| Compound | Symmetry | Method | Remark | Result |
|---|---|---|---|---|
| InZn7Mg2SbTeO16 | C2221 | HSE06 | - | unit cell volume 1277 Å³; number of atoms in the cell 112 |
| lithium lanthanum cerium sulfide (Li3LaCe2S6) | C2/m | r2SCAN | - | unit cell volume 547.9 Å³; number of formula units Z 2 |
| GaSb3N4 | P-43m | r2SCAN | - | unit cell volume 132.9 Å³; number of formula units Z 1; volume per atom 16.61 Å³ |
| strontium calcium hafnium oxide (SrCaHf2O6) | Cmmm | PBE+U | - | unit cell volume (20 atoms) 273.3 Å³ |
| silver copper gallium selenide (AgCuGa2Se4) | I-4 | SevenNet-0 (machine-learned potential) | - | unit cell volume (Z = 2) 386.9 Å³ |
| rutile MgF2 | P42/mnm | PBE+D4 | - | unit cell volume 68.92 Å³; number of formula units Z 2; volume per atom 11.49 Å³ |
| germanium carbide (GeC) | Pnnm | SevenNet-l3i5 (machine-learned potential) | - | unit cell volume 103.1 Å³; number of atoms in the cell 8 |
| cobalt gold silicide (CoAuSi4) | R-3m | PBE | - | unit cell volume (hexagonal axes, 18 atoms) 276.3 Å³ |
| yttrium niobium selenide (YNbSe4) | C2/c | MACE-MPA-0 (machine-learned potential) | - | unit cell volume (Z = 4) 605.2 Å³ |
| InAl3O6 | Cm | SevenNet-l3i5 (machine-learned potential) | - | unit cell volume 208.2 Å³; number of formula units Z 2 |
| Th-Ti-Al compound Th2TiAl3 | R-3m | r2SCAN | - | unit cell volume (hexagonal axes) 391.5 Å³; number of formula units Z 3 |
| lithium copper aluminum oxide (Li3CuAl2O6) | C2/m | r2SCAN | - | unit cell volume (24 atoms) 196.6 Å³ |
| yttrium rhodium antimonide (YRhSb) | F-43m | r2SCAN | - | unit cell volume (Z = 4) 277.0 Å³ |
| 6H-silicon carbide | - | PBEsol | - | unit cell volume (Z = 6) 124.2 Å³ |
| IrBiSe2S | Pnma | r2SCAN+rVV10 | - | unit cell volume (Z = 4) 447.4 Å³; volume per atom 22.37 Å³ |
| lead zinc selenide (PbZnSe2) | P3m1 | PET-OMAD-S (machine-learned potential) | - | unit cell volume (Z = 1) 116.4 Å³ |
| LiC2F14P | P-1 | r2SCAN+rVV10 | - | unit cell volume 433.1 Å³; number of formula units Z 2 |
| Hf9Re4Co | P63/mmc | r2SCAN | - | unit cell volume (28 atoms) 533.1 Å³ |
| Li-Ni compound Li7Ni3 | C2/m | PBEsol | - | unit cell volume 251.3 Å³; number of atoms in the cell 20 |
| Cd6STe5 | P3m1 | HSE06 | - | unit cell volume 404.5 Å³; number of atoms in the cell 12 |
| Pt-Ni-Cu compound PtNiCu2 | I4/mmm | r2SCAN | - | unit cell volume 97.95 Å³; number of formula units Z 2; volume per atom 12.24 Å³ |
| Zr-Ag compound ZrAg5 | C2/m | PBEsol | - | unit cell volume 209.0 Å³; number of formula units Z 2; volume per atom 17.42 Å³ |
| YBa2O3F | P4/nmm | PBEsol | - | unit cell volume 254.3 Å³; number of formula units Z 2; volume per atom 18.16 Å³ |
| lead tin mercury telluride (Pb3Sn2HgTe6) | C2/m | PET-MAD-S 1.6 (machine-learned potential) | - | unit cell volume 796.4 Å³; number of formula units Z 2 |
| La-Mn-Co compound La2MnCo3 | Cmcm | r2SCAN | - | unit cell volume 427.9 Å³; number of formula units Z 4 |
| Li4K2SbAs | Pmm2 | MACE-MPA-0 (machine-learned potential) | - | unit cell volume 205.7 Å³; number of atoms in the cell 8 |
| Ni-Cu compound NiCu | Cm | r2SCAN | - | unit cell volume (12 atoms) 131.2 Å³ |
| VFe | P21/m | r2SCAN | not the ground state; doubtful | unit cell volume (Z = 2) 49.43 Å³; volume per atom 12.36 Å³ |
| HfZr2MoN4 | Pmmm | SevenNet-0 (machine-learned potential) | - | unit cell volume (Z = 1) 92.84 Å³ |
| La-Y-Cu compound LaY3Cu4 | P4/mmm | r2SCAN | - | unit cell volume (8 atoms) 173.0 Å³ |
| Zr-Pb compound Zr5Pb3 | P63/mcm | r2SCAN+rVV10 | - | unit cell volume (Z = 2) 373.6 Å³ |
| C11H9FN2O3 | P-1 | r2SCAN+rVV10 | - | unit cell volume 482.0 Å³; number of formula units Z 2; volume per atom 9.270 Å³ |